Calculated properties

crystal & space group & functional & result \\
\hline
SrSb$_{2}$Se$_{4}$ & R$\bar{3}$m, rhombohedral & a learned potential, harmonic, at constant volume, without any electrons' part, on a structure that the potential relaxed and DFT didn't & harmonic heat capacity at 298 K by a learned potential 170.1 J/(mol K) \\
Au5InSb2 & P21/m & DFT-r2SCAN & energy above hull 100 meV/atom; cohesive energy 3.07 eV/atom; states at Fermi level 0.29 per eV per atom; unenhanced Sommerfeld coefficient 5.44 mJ/(mol K²); density 12.59 g/cm³; formation energy with spin-orbit coupling 0.011 eV/atom \\